Q: What does DFT (r2SCAN) give for BaCu2GeS4 (I222)?
A: The Ge 4p PDOS per atom integrated over occupied states is 2.2, the S 3p PDOS per atom integrated over occupied states is 4.9 and the VBM-referenced center of mass of the occupied S 3p partial DOS is -3.76 eV.

Q: What does DFT (r2SCAN) give for cubic AuNb₆Ru (Pm-3, #200)?
A: The plasma frequency ω_p is 3.04 eV, the Fermi-surface rms average of v_F is 3.15 ×10⁵ m/s and the λ × ρ_0 is 18.2 ×10⁻¹⁶ Ω m².

Task: estimate the hybrid DFT (HSE06) result for cubic Br₃KYb (Pm-3m, #221) (under biaxial strain of +1.5% in the (111) plane) (remark: doubtful: two programs disagree under PBEsol).
Answer: E_strain 1.482 meV per atom

Q: What does r²SCAN+rVV10 shifted to the HSE06 gap give for monoclinic Br₄KTlZn (P2₁/m, #11)?
A: The lowest photon energy with direct absorption coefficient α_dir ≥ 1 μm⁻¹ is 4.87 eV, the theoretical absorption threshold measured from the band-gap energy is 0.11 eV, the lowest photon energy with direct absorption coefficient α_dir ≥ 10 μm⁻¹ is 5.05 eV, the α_dir(589 nm) is 0.00 per μm and the theoretical maximum power conversion efficiency of a 0.5 μm thick solar cell from direct absorption is 0.0 %.

Q: What does hybrid DFT (HSE06) give for tetragonal AgV (P4/nmm, #129)?
A: The lowest zone-center optical phonon frequency (negative if imaginary) is -40.89 1/cm.

Task: estimate the hybrid DFT (HSE06) result for manganese substituting for yttrium in monoclinic Y3ONS2 (No. 12) (Wyckoff 4i, at 0.39 0 0.06 in direct coordinates).
Answer: (2+/1+) defect level above the top of the valence band 0.31 eV, (2+/1+) defect level below the bottom of the conduction band 2.93 eV, (1+/0) defect level above the top of the valence band 0.62 eV, (1+/0) defect level below the bottom of the conduction band 2.62 eV, (0/1-) defect level above the top of the valence band 1.46 eV and (0/1-) defect level below the bottom of the conduction band 1.77 eV

Task: estimate the DFT (r2SCAN) result for monoclinic Ba₂Mg₃Zn₂ (C2/m, #12).
Answer: nearest-neighbour Mg–Zn distance 2.86 Å and nearest-neighbour Ba–Zn distance 3.50 Å

Task: estimate the hybrid DFT (HSE06) result for trigonal Al₂O₇Sb₂Tl₂ (P-3m1, #164).
Answer: theoretical energy band gap 4.07 eV

Task: estimate the r²SCAN+rVV10 result for trigonal Cr₅Te₈ (P-3m1, #164).
Answer: nearest-neighbour Cr–Te distance 2.71 Å

Task: estimate the r²SCAN+rVV10 result for tetragonal Bi₄O₃Sr₁₀ (I4/mmm, #139).
Answer: K_0 40 GPa

Task: estimate the DFT (r2SCAN) result for orthorhombic Ni₂Tb₂Zn(001) (Immm, #71) (terminated by Tb over Ni₂Zn).
Answer: surface formation energy 1.26 J m-2

Q: What does DFT (r2SCAN) give for orthorhombic Co₂Hf₃Sc (Pmc2₁, #26)?
A: The principal component of the electric field gradient at the scandium site is -0.78 ×10²¹ V/m², the Sc-site field-gradient asymmetry parameter is 0.12, the modulus of the scandium nuclear quadrupole coupling e²Qq/h is 4.13 MHz and the maximum scandium nuclear quadrupole resonance (NQR) frequency is 0.883 MHz.

Q: What does DFT (r2SCAN) give for orthorhombic In₅Pd₆ (Immm, #71)?
A: The E_form is -0.49 eV/atom.

Task: estimate the r²SCAN+rVV10 result for a-Al–La–Ti–O (29.9 at.% Al, 6.3 at.% La, 3.1 at.% Ti and 60.6 at.% O) (remark: a learned potential made the glass).
Answer: electronic dielectric constant 3.26 and ε(0) 12.7

Task: estimate the DFT (r2SCAN) result for Sr4IrZn3 (Pmm2).
Answer: unscreened intraband plasma energy 3.12 eV, minimum unscreened plasma energy over polarizations 1.66 eV, lowest volume plasmon energy E_p 6.88 eV, plasmonic figure of merit −ε′/ε″ at 633 nm 0.38, fraction of incident sunlight absorbed by an opaque specimen 40 % and daylight transmittance of a 10 nm film 40 %

Task: estimate the DFT (LDA) result for CH7N7O4 (Pc) (at 3 GPa).
Answer: theoretical direct gap E_g,dir 1.861 eV